According to MACE-MPA-0 (machine-learned potential), YGa2AlAs4 [Pm] has a cell volume (Z = 1) of 208.7 Å³.

At the r2SCAN+rVV10 level, NaTa7Ge7Sb7 [P4/nmm] shows a unit cell volume of 862.0 Å³ and a number of formula units Z of 2.

At the DFT (r2SCAN) level, Zr5Pb3B [P63/mcm] shows a cell volume (18 atoms) of 383.0 Å³.

According to DFT (r2SCAN), Ni3Cu2Al3 [P-1] has a volume of the unit cell (16 atoms) of 189.1 Å³.

According to DFT (PBE), SnSi3C2Ge2 [P3m1] has a unit cell volume (8 atoms) of 139.2 Å³ and a volume per atom of 17.41 Å³.

According to DFT (PBEsol), ScTiN [P-6m2] has a cell volume (6 atoms) of 81.28 Å³.

At the DFT (r2SCAN) level, Ar4K2Te [P-6m2] shows a volume of the conventional unit cell of 267.3 Å³ and a number of atoms in the cell of 7.

According to DFT (r2SCAN), TaMo5Te8 [P31] has a unit cell volume (Z = 3) of 1117 Å³.

According to DFT (PBEsol), PbLa2SnO6 [R3] has a conventional cell volume (hexagonal axes) of 480.8 Å³ and a number of formula units Z of 3.

According to DFT (PBEsol), Cd5S2Se3 [Imm2] has a unit cell volume of 533.9 Å³ and a number of formula units Z of 2.

At the DFT (PBE) level, Na2SrSn4 [Cmcm] shows a cell volume V of 945.0 Å³ and a number of atoms in the cell of 28.

At the DFT (r2SCAN) level, TaZr2SiGe [Pmc21] shows a cell volume (20 atoms) of 360.0 Å³ and a volume per atom of 18.00 Å³.

According to MACE-MPA-0+D3(BJ) (machine-learned potential), Ba2Sr2Ti2Te7Se [P1] has a cell volume V of 481.0 Å³ and a number of formula units Z of 1.

At the DFT (PBEsol) level, Ta2W3CN4 [P-6m2] shows a unit cell volume of 104.1 Å³ and a number of atoms in the cell of 10.

According to PET-OMat-S (machine-learned potential), Y3Ag2PdSi2Ge [Amm2] has a volume of the unit cell of 360.3 Å³ and a number of atoms in the cell of 18.

According to r2SCAN+rVV10, CrSiO2F2 [Cmcm] has a unit cell volume of 302.9 Å³ and a number of formula units Z of 4.

According to MACE-MPA-0 (machine-learned potential), Cd5SnS5Se [P3m1] has a conventional cell volume of 263.0 Å³ and a number of atoms in the cell of 12.

At the DFT (r2SCAN) level, CuReO4 [I41cd] shows a unit cell volume of 1428 Å³ and a number of atoms in the cell of 96.

At the DFT (PBEsol) level, In3Br2I [P-6m2] shows a unit cell volume of 213.4 Å³ and a number of atoms in the cell of 6.

At the hybrid DFT (HSE06) level, Ag3NbSe3Te [R3m] shows a cell volume V (hexagonal axes, Z = 3) of 756.1 Å³.

According to DFT (PBEsol), NbGeAs [P4/nmm] has a volume of the conventional unit cell of 99.79 Å³ and a number of atoms in the cell of 6.

At the DFT (PBEsol) level, Fr4CuBr3 [Cmmm] shows a cell volume of 782.5 Å³ and a number of atoms in the cell of 16.

According to DFT (r2SCAN), Tl5BiO4 [P-1] has a cell volume (20 atoms) of 476.8 Å³.

At the DFT-LDA level, AgBiSTe [R3m] shows a volume of the unit cell (hexagonal axes, Z = 3) of 289.9 Å³ and a volume per atom of 24.16 Å³.